When the point defect V(Ru) in beta-RuP4 (site 2i at 0.06 0.63 0.33) is calculated with r²SCAN with HSE06 band edges (remark: further charges may be stable), the (-/2-) level relative to the valence band maximum is 1.26 eV and the (-/2-) level's depth below the conduction band minimum is 0.66 eV.

When Ga on Be's site in KBePO4 [Pna21] is calculated with HSE06, the (+/-) level relative to the valence band maximum is 4.83 eV and the (+/-) level's depth below the conduction band minimum is 2.38 eV.